Ca2Ti2SO5 (space group Fmm2) by BEEF-vdW → harmonic mean of the directional hole effective masses 2.994 m0
K2TaNbO6 (space group R3m), 2 + 2 superlattice by HSE (remark: doubtful) → harmonic mean of the directional hole effective masses 1.635 m0
ordered In0.6Al0.4P0.6As0.4 (space group R3m), biaxially strained by -1.2% in the (0001) plane by r²SCAN → harmonic mean of the directional hole effective masses 0.235 m0, total energy per atom referenced to zero strain 3.461 meV/atom, half-trace of the in-plane stress tensor (compression negative) -1.900 GPa
Cs2TeBr4I2 (space group C2/m) by r²SCAN → harmonic mean of the directional hole effective masses 1.132 m0
H8NC3Cl (space group P21/c) by PBEsol+D3 → harmonic mean of the directional hole effective masses 3.693 m0
N3Cl (space group Cmc21), at 2 GPa by r²SCAN+D3(BJ) (remark: doubtful) → harmonic mean of the directional hole effective masses 6.228 m0
TiHfYKO6 (space group F-43m) by HSE (remark: doubtful) → harmonic mean of the directional hole effective masses 1.144 m0
half-Heusler TiIrSb (space group F-43m) by mBJ → harmonic mean of the directional hole effective masses 0.582 m0
Al2SeS (space group P2/m) by SCAN+rVV10 → harmonic mean of the directional hole effective masses 0.557 m0
Pb2CaF6 (space group Immm) by r²SCAN+rVV10 → harmonic mean of the directional hole effective masses 2.971 m0
Pb3Cd2S5 (space group I4/mmm), +1.5% biaxial strain in the (100) plane by r²SCAN → harmonic mean of the directional hole effective masses 0.259 m0, total energy per atom referenced to zero strain 3.718 meV/atom, half-trace of the in-plane stress tensor (compression negative) 1.592 GPa
AlCd2AgS4 (space group Ama2) by GGA-PBEsol → harmonic mean of the directional hole effective masses 0.388 m0